DFT results

monoclinic silver metaborate (space group C2/c, #15), (100) surface, 8.7 Å slab by HSE03 => calculated VBM–CBM gap 2.4 eV
orthorhombic intermetallic Co5Pt4Ni (space group Pmmm, #47) by PBEsol => calculated VBM–CBM gap 0.0 eV
Bi10Mo3O24 (space group C2) by HSE06 => calculated VBM–CBM gap 3.8 eV
Cu3Se2 (space group R32), +1.2% biaxial strain in the (0001) plane by HSE12s => calculated VBM–CBM gap 0.0 eV
Ba16ZrSn7O32 (space group C2/m) by r2SCANh => calculated VBM–CBM gap 4.5 eV
monoclinic intermetallic Y4MgNi (space group C2/c, #15) by r2SCAN => calculated VBM–CBM gap 0.0 eV
Na3Np2MoN6 (space group C2/m) by HSE06 => calculated VBM–CBM gap 0.2 eV
β-CeZnPO by GW (G0W0 from HSE06) => calculated VBM–CBM gap 1.7 eV
tetragonal aluminum phosphate (space group I-4, #82) by DD-r2SCANH => calculated VBM–CBM gap 10.9 eV; vs measured: AlPO4 (phase not stated): optical gap 8.1 eV
orthorhombic Fe2NiPtGe8 (iron nickel platinum germanide) (space group Immm, #71), in the Fe2CoNiGe8 lattice by HSE06 => calculated VBM–CBM gap 0.0 eV
BaFe12O19 (space group P63/mmc), on the r2SCAN+U structure by r2SCANh => calculated VBM–CBM gap 2.2 eV
rhombohedral Gd3ScO6 (gadolinium scandium oxide) (space group R-3, #148) by r2SCAN => calculated VBM–CBM gap 4.6 eV
monoclinic HfZr2Pd2Cu2As4 (space group Pm, #6) by HSE06 => calculated VBM–CBM gap 0.0 eV
rhombohedral Tl2ScInBr6 (thallium scandium indium bromide) (space group R-3, #148) by r2SCAN+rVV10 => calculated VBM–CBM gap 2.3 eV
tetragonal TaZr2C3 (tantalum zirconium carbide) (space group P4/nmm, #129) by HSE06 => calculated VBM–CBM gap 0.0 eV
monoclinic K2NaZn2H5C4O14 (space group P2_1/c, #14) by HSE06 => calculated VBM–CBM gap 6.4 eV